Calculated properties

VAl₂O₄ in P4₁22 / HSE06 / cell volume (Z = 4): 266.0 Å³
AgMn₄NaO₈ in Pc / PBE+U / cell volume (28 atoms): 362.3 Å³ / volume per atom: 12.94 Å³
SbOI3 in C2/m / r2SCAN+D3(BJ) / cell volume: 629.9 Å³ / number of atoms in the cell: 20
La4Ni3IrAl4 in Pm / r2SCAN+rVV10 / cell volume: 240.4 Å³ / number of formula units Z: 1
InScSSe in R3m / MACE-MPA-0 (machine-learned potential) / cell volume (hexagonal axes, Z = 3): 294.8 Å³ / volume per atom: 24.57 Å³
Na₄H₂O₂BrCl in Pm / SevenNet-l3i5 (machine-learned potential) / cell volume: 168.6 Å³ / number of atoms in the cell: 10
AlCu₂BSe₄ in I4̄ / r2SCAN / cell volume (Z = 2): 307.2 Å³
Al₂Co₃Zr in P4/mmm / EAM (force field) / cell volume (6 atoms): 85.35 Å³
Pd₈Si in I4/mmm / r2SCAN / cell volume: 261.5 Å³ / number of atoms in the cell: 18
Mo₂SSe₃ in P3m1 / PBE+D3(BJ) / cell volume: 114.2 Å³ / number of atoms in the cell: 6
Ag / PBEsol / cell volume (4 atoms): 66.46 Å³
CoTaZr in Fmmm / MACE-MPA-0 (machine-learned potential) / cell volume (Z = 8): 402.8 Å³
PtK₂C₂ in P3̄m1 / PBEsol / cell volume: 117.2 Å³ / number of atoms in the cell: 5 / volume per atom: 23.44 Å³
Cd₃MgSe₄ in P4̄3m / LDA / cell volume: 213.8 Å³ / number of formula units Z: 1
antifluorite Li2Se in Fm-3m / RPBE / cell volume (Z = 4): 225.7 Å³
CdCl2-type NiCl₂ / PET-OMat-S+D3(BJ) (machine-learned potential) / cell volume (hexagonal axes): 174.3 Å³ / number of formula units Z: 3
Sc2CrN3 in C2/m / PBEsol / cell volume: 122.9 Å³ / number of formula units Z: 2
SnPb in R3̄m / PBEsol / cell volume (hexagonal axes, Z = 3): 170.1 Å³
PtIr₈ in C2/m / GFN1-xTB (tight binding) / cell volume (18 atoms): 280.7 Å³
L10 GaMn / PBE / cell volume (2 atoms): 26.98 Å³
Al₂Tl₂Cd₂Ti₉C₅ in R3m / r2SCAN+rVV10 / cell volume (hexagonal axes, Z = 3): 888.0 Å³
TaW2ZrSe6S2 in Pm / GFN1-xTB (tight binding) (remark: doubtful: it relaxed to a cell whose proportions differ from the given one's by over 8%) / cell volume: 230.3 Å³ / number of atoms in the cell: 12
Ti4MoN2 in I4/mmm / r2SCAN / cell volume: 175.0 Å³ / number of atoms in the cell: 14
Al₄Co₂Mn in R3̄m / r2SCAN / cell volume (hexagonal axes, 21 atoms): 277.8 Å³